Computed values

crystal; space group; method; remark; result; measured
CuNb2CS2; P3m1; DFT (r2SCAN); -; "crystallographic density D_x 6.13 g/cm³; energy relative to the most stable decomposition products 36 meV per atom; crystal binding energy relative to isolated atoms 5.90 eV/atom; N(E_F) 0.25 per eV per atom"; -
inverse trirutile Cr2WO6; P42/mnm; DFT (r2SCAN); -; "crystallographic density D_x 6.85 g/cm³; energy relative to the most stable decomposition products -14 meV per atom; crystal binding energy relative to isolated atoms 5.95 eV/atom"; density 6680 kg/m³
HfCoPd2; P4/mmm; DFT (PBEsol); -; "crystallographic density D_x 12.90 g/cm³; energy relative to the most stable decomposition products 109 meV per atom; N(E_F) 0.64 per eV per atom"; -
amorphous ZrLaSiAlOx (Zr:La:Si:Al = 36:26:26:12); -; r²SCAN+rVV10; a learned potential made the glass; mass density ρ_m 4.76 g/cm³; -